Simulation summary

| Crystal | Method | Work of separation (WoS) [J/m^2] | d_min (film–substrate) [Å] | Dipole-induced potential shift at the interface [eV] |
|---|---|---|---|---|
| orthorhombic SrSi6N8(100) on top of cubic GeTe(100) | r2SCAN+rVV10 | 1.06 | 1.90 | 0.66 |